Calculated properties

inverse trirutile Cr2O6W was studied in r2SCAN+U, where its isochoric heat capacity (50 K) equals 12.6 J/(mol K), its isochoric heat capacity (100 K) equals 48.6 J/(mol K), its isochoric heat capacity (200 K) equals 118.8 J/(mol K), its isochoric heat capacity (298 K) equals 160.2 J/(mol K), its isochoric heat capacity (600 K) equals 204.3 J/(mol K) and its isochoric heat capacity (1000 K) equals 216.9 J/(mol K). behierite (BO4Ta) was studied in r²SCAN, where its isochoric heat capacity (50 K) equals 6.0 J/(mol K), its isochoric heat capacity (100 K) equals 24.6 J/(mol K), its isochoric heat capacity (200 K) equals 61.2 J/(mol K), its isochoric heat capacity (298 K) equals 88.8 J/(mol K), its isochoric heat capacity (600 K) equals 127.2 J/(mol K) and its isochoric heat capacity (1000 K) equals 140.4 J/(mol K). Within r²SCAN, hexagonal Ba2CuP3Zn2 [#194] is found to have an isochoric heat capacity (50 K) of 66.4 J/(mol K), an isochoric heat capacity (100 K) of 130.4 J/(mol K), an isochoric heat capacity (200 K) of 176.0 J/(mol K), an isochoric heat capacity (298 K) of 188.0 J/(mol K), an isochoric heat capacity (600 K) of 196.8 J/(mol K) and an isochoric heat capacity (1000 K) of 198.4 J/(mol K). orthorhombic BaCr2O4 [#59] was studied in r2SCAN+U, where its isochoric heat capacity (50 K) equals 18.9 J/(mol K), its isochoric heat capacity (100 K) equals 46.9 J/(mol K), its isochoric heat capacity (200 K) equals 102.2 J/(mol K), its isochoric heat capacity (298 K) equals 133.0 J/(mol K), its isochoric heat capacity (600 K) equals 162.4 J/(mol K) and its isochoric heat capacity (1000 K) equals 170.1 J/(mol K). In experiments on OZn (wurtzite, P63mc), the heat capacity is 40.2 J/(mol K) (298 K). Within r²SCAN, rhombohedral OZn [#160] is found to have an isochoric heat capacity (50 K) of 8.0 J/(mol K), an isochoric heat capacity (100 K) of 18.0 J/(mol K), an isochoric heat capacity (200 K) of 32.2 J/(mol K), an isochoric heat capacity (298 K) of 39.8 J/(mol K), an isochoric heat capacity (600 K) of 47.0 J/(mol K) and an isochoric heat capacity (1000 K) of 48.8 J/(mol K). monoclinic LiNa3O6TeZn [#5] was studied in r²SCAN, where its isochoric heat capacity (50 K) equals 26 J/(mol K), its isochoric heat capacity (100 K) equals 92 J/(mol K), its isochoric heat capacity (200 K) equals 190 J/(mol K), its isochoric heat capacity (298 K) equals 236 J/(mol K), its isochoric heat capacity (600 K) equals 281 J/(mol K) and its isochoric heat capacity (1000 K) equals 293 J/(mol K). Within r²SCAN, cubic Co4NiS8 [#216] is found to have an isochoric heat capacity (50 K) of 40 J/(mol K), an isochoric heat capacity (100 K) of 134 J/(mol K), an isochoric heat capacity (200 K) of 246 J/(mol K), an isochoric heat capacity (298 K) of 285 J/(mol K), an isochoric heat capacity (600 K) of 313 J/(mol K) and an isochoric heat capacity (1000 K) of 320 J/(mol K). orthorhombic AgHgIS [#51] was studied in r2SCAN+rVV10, where its isochoric heat capacity (50 K) equals 58.4 J/(mol K), its isochoric heat capacity (100 K) equals 76.8 J/(mol K), its isochoric heat capacity (200 K) equals 91.2 J/(mol K), its isochoric heat capacity (298 K) equals 95.6 J/(mol K), its isochoric heat capacity (600 K) equals 98.8 J/(mol K) and its isochoric heat capacity (1000 K) equals 99.2 J/(mol K). trigonal Ba2Cr7Ga2O22Sn2Zn2 [#164] was studied in r2SCAN+U, where its isochoric heat capacity (50 K) equals 81 J/(mol K), its isochoric heat capacity (100 K) equals 248 J/(mol K), its isochoric heat capacity (200 K) equals 529 J/(mol K), its isochoric heat capacity (298 K) equals 688 J/(mol K), its isochoric heat capacity (600 K) equals 851 J/(mol K) and its isochoric heat capacity (1000 K) equals 895 J/(mol K). When S2Zr (P-3m1) is measured, the heat capacity is 68.8 J/(mol K) (298 K). monoclinic S2Zr [#11] was studied in r²SCAN, where its isochoric heat capacity (50 K) equals 12.3 J/(mol K), its isochoric heat capacity (100 K) equals 35.1 J/(mol K), its isochoric heat capacity (200 K) equals 59.4 J/(mol K), its isochoric heat capacity (298 K) equals 67.2 J/(mol K), its isochoric heat capacity (600 K) equals 72.9 J/(mol K) and its isochoric heat capacity (1000 K) equals 74.1 J/(mol K). Within r2SCAN+rVV10, C8H18ClLiN2O4 [Fdd2] is found to have an isochoric heat capacity (50 K) of 78 J/(mol K), an isochoric heat capacity (100 K) of 150 J/(mol K), an isochoric heat capacity (200 K) of 241 J/(mol K), an isochoric heat capacity (298 K) of 309 J/(mol K), an isochoric heat capacity (600 K) of 496 J/(mol K) and an isochoric heat capacity (1000 K) of 636 J/(mol K). α-AlH6Li3 was studied in r²SCAN, where its isochoric heat capacity (50 K) equals 7 J/(mol K), its isochoric heat capacity (100 K) equals 35 J/(mol K), its isochoric heat capacity (200 K) equals 84 J/(mol K), its isochoric heat capacity (298 K) equals 119 J/(mol K), its isochoric heat capacity (600 K) equals 186 J/(mol K) and its isochoric heat capacity (1000 K) equals 221 J/(mol K). Within r2SCAN+rVV10, NH4(HF)4F [I41/a] is found to have an isochoric heat capacity (50 K) of 50 J/(mol K), an isochoric heat capacity (100 K) of 97 J/(mol K), an isochoric heat capacity (200 K) of 146 J/(mol K), an isochoric heat capacity (298 K) of 176 J/(mol K), an isochoric heat capacity (600 K) of 231 J/(mol K) and an isochoric heat capacity (1000 K) of 272 J/(mol K). monoclinic Lu15O24Sc [#5] was studied in r²SCAN, where its isochoric heat capacity (50 K) equals 144 J/(mol K), its isochoric heat capacity (100 K) equals 352 J/(mol K), its isochoric heat capacity (200 K) equals 652 J/(mol K), its isochoric heat capacity (298 K) equals 800 J/(mol K), its isochoric heat capacity (600 K) equals 940 J/(mol K) and its isochoric heat capacity (1000 K) equals 976 J/(mol K). Within r2SCAN+rVV10, tetradymite-type Bi2Se2Te is found to have an isochoric heat capacity (50 K) of 72.0 J/(mol K), an isochoric heat capacity (100 K) of 105.5 J/(mol K), an isochoric heat capacity (200 K) of 119.5 J/(mol K), an isochoric heat capacity (298 K) of 122.0 J/(mol K), an isochoric heat capacity (600 K) of 124.0 J/(mol K) and an isochoric heat capacity (1000 K) of 124.5 J/(mol K). Within r2SCAN+U, MnGa2TeO8 [Cmmm] is found to have an isochoric heat capacity (50 K) of 18 J/(mol K), an isochoric heat capacity (100 K) of 70 J/(mol K), an isochoric heat capacity (200 K) of 158 J/(mol K), an isochoric heat capacity (298 K) of 212 J/(mol K), an isochoric heat capacity (600 K) of 271 J/(mol K) and an isochoric heat capacity (1000 K) of 289 J/(mol K). Within r²SCAN, orthorhombic Ba4O10Ti3 [#42] is found to have an isochoric heat capacity (50 K) of 63 J/(mol K), an isochoric heat capacity (100 K) of 160 J/(mol K), an isochoric heat capacity (200 K) of 289 J/(mol K), an isochoric heat capacity (298 K) of 347 J/(mol K), an isochoric heat capacity (600 K) of 401 J/(mol K) and an isochoric heat capacity (1000 K) of 415 J/(mol K). Within r2SCAN+rVV10, orthorhombic S3SnV [#62] is found to have an isochoric heat capacity (50 K) of 31.5 J/(mol K), an isochoric heat capacity (100 K) of 68.5 J/(mol K), an isochoric heat capacity (200 K) of 103.5 J/(mol K), an isochoric heat capacity (298 K) of 114.5 J/(mol K), an isochoric heat capacity (600 K) of 122.0 J/(mol K) and an isochoric heat capacity (1000 K) of 123.5 J/(mol K). Li4Ca3Si2N6 [C2/m] was studied in r²SCAN, where its isochoric heat capacity (50 K) equals 22 J/(mol K), its isochoric heat capacity (100 K) equals 82 J/(mol K), its isochoric heat capacity (200 K) equals 192 J/(mol K), its isochoric heat capacity (298 K) equals 260 J/(mol K), its isochoric heat capacity (600 K) equals 336 J/(mol K) and its isochoric heat capacity (1000 K) equals 360 J/(mol K). Within r²SCAN, orthorhombic BaO9Ti4 [#59] is found to have an isochoric heat capacity (50 K) of 41 J/(mol K), an isochoric heat capacity (100 K) of 106 J/(mol K), an isochoric heat capacity (200 K) of 209 J/(mol K), an isochoric heat capacity (298 K) of 263 J/(mol K), an isochoric heat capacity (600 K) of 322 J/(mol K) and an isochoric heat capacity (1000 K) of 339 J/(mol K). When NiO3Ti (R-3) is measured, the heat capacity is 99.25 J/(mol K) (298 K). Within r2SCAN+U, ilmenite NiO3Ti is found to have an isochoric heat capacity (50 K) of 7.0 J/(mol K), an isochoric heat capacity (100 K) of 30.5 J/(mol K), an isochoric heat capacity (200 K) of 72.0 J/(mol K), an isochoric heat capacity (298 K) of 93.5 J/(mol K), an isochoric heat capacity (600 K) of 115.0 J/(mol K) and an isochoric heat capacity (1000 K) of 121.0 J/(mol K). Within r²SCAN, monoclinic BS3Y [#14] is found to have an isochoric heat capacity (50 K) of 22.0 J/(mol K), an isochoric heat capacity (100 K) of 54.5 J/(mol K), an isochoric heat capacity (200 K) of 87.0 J/(mol K), an isochoric heat capacity (298 K) of 101.0 J/(mol K), an isochoric heat capacity (600 K) of 117.0 J/(mol K) and an isochoric heat capacity (1000 K) of 121.5 J/(mol K). tetragonal IrNiO6Sb [#102] was studied in r2SCAN+U, where its isochoric heat capacity (50 K) equals 16.2 J/(mol K), its isochoric heat capacity (100 K) equals 56.7 J/(mol K), its isochoric heat capacity (200 K) equals 123.3 J/(mol K), its isochoric heat capacity (298 K) equals 162.0 J/(mol K), its isochoric heat capacity (600 K) equals 204.3 J/(mol K) and its isochoric heat capacity (1000 K) equals 216.9 J/(mol K). monoclinic CaHfLa2O6 [#14] was studied in r²SCAN, where its isochoric heat capacity (50 K) equals 42 J/(mol K), its isochoric heat capacity (100 K) equals 99 J/(mol K), its isochoric heat capacity (200 K) equals 172 J/(mol K), its isochoric heat capacity (298 K) equals 206 J/(mol K), its isochoric heat capacity (600 K) equals 237 J/(mol K) and its isochoric heat capacity (1000 K) equals 245 J/(mol K). In the lab, CSi (P63mc) shows a heat capacity of 27.6 J/(mol K) (4H, 298 K). Within r²SCAN, 4H-CSi is found to have an isochoric heat capacity (50 K) of 0.4 J/(mol K), an isochoric heat capacity (100 K) of 4.2 J/(mol K), an isochoric heat capacity (200 K) of 16.0 J/(mol K), an isochoric heat capacity (298 K) of 26.4 J/(mol K), an isochoric heat capacity (600 K) of 41.4 J/(mol K) and an isochoric heat capacity (1000 K) of 46.6 J/(mol K). orthorhombic AlCa2GaO5 [#46] was studied in r²SCAN, where its isochoric heat capacity (50 K) equals 17.1 J/(mol K), its isochoric heat capacity (100 K) equals 61.2 J/(mol K), its isochoric heat capacity (200 K) equals 132.3 J/(mol K), its isochoric heat capacity (298 K) equals 169.2 J/(mol K), its isochoric heat capacity (600 K) equals 207.9 J/(mol K) and its isochoric heat capacity (1000 K) equals 217.8 J/(mol K). Within r²SCAN, monoclinic Cu2S3SiTeZn [#8] is found to have an isochoric heat capacity (50 K) of 54.4 J/(mol K), an isochoric heat capacity (100 K) of 108.8 J/(mol K), an isochoric heat capacity (200 K) of 160.8 J/(mol K), an isochoric heat capacity (298 K) of 179.2 J/(mol K), an isochoric heat capacity (600 K) of 194.4 J/(mol K) and an isochoric heat capacity (1000 K) of 197.6 J/(mol K). Within r²SCAN, Sr2CaMoO6 [P21/c] is found to have an isochoric heat capacity (50 K) of 39 J/(mol K), an isochoric heat capacity (100 K) of 95 J/(mol K), an isochoric heat capacity (200 K) of 166 J/(mol K), an isochoric heat capacity (298 K) of 201 J/(mol K), an isochoric heat capacity (600 K) of 235 J/(mol K) and an isochoric heat capacity (1000 K) of 244 J/(mol K). Within r²SCAN, rhombohedral B2O6SrTi [#148] is found to have an isochoric heat capacity (50 K) of 24 J/(mol K), an isochoric heat capacity (100 K) of 65 J/(mol K), an isochoric heat capacity (200 K) of 124 J/(mol K), an isochoric heat capacity (298 K) of 159 J/(mol K), an isochoric heat capacity (600 K) of 212 J/(mol K) and an isochoric heat capacity (1000 K) of 234 J/(mol K). Within r²SCAN, KP4N7 [Pnma] is found to have an isochoric heat capacity (50 K) of 20 J/(mol K), an isochoric heat capacity (100 K) of 56 J/(mol K), an isochoric heat capacity (200 K) of 121 J/(mol K), an isochoric heat capacity (298 K) of 169 J/(mol K), an isochoric heat capacity (600 K) of 246 J/(mol K) and an isochoric heat capacity (1000 K) of 277 J/(mol K). Within r²SCAN, orthorhombic GePtSe [#29] is found to have an isochoric heat capacity (50 K) of 17.4 J/(mol K), an isochoric heat capacity (100 K) of 44.7 J/(mol K), an isochoric heat capacity (200 K) of 64.8 J/(mol K), an isochoric heat capacity (298 K) of 69.9 J/(mol K), an isochoric heat capacity (600 K) of 73.5 J/(mol K) and an isochoric heat capacity (1000 K) of 74.4 J/(mol K). Within r²SCAN, cubic Hf3MgN4 [#221] is found to have an isochoric heat capacity (50 K) of 24.0 J/(mol K), an isochoric heat capacity (100 K) of 63.2 J/(mol K), an isochoric heat capacity (200 K) of 120.8 J/(mol K), an isochoric heat capacity (298 K) of 153.6 J/(mol K), an isochoric heat capacity (600 K) of 185.6 J/(mol K) and an isochoric heat capacity (1000 K) of 194.4 J/(mol K).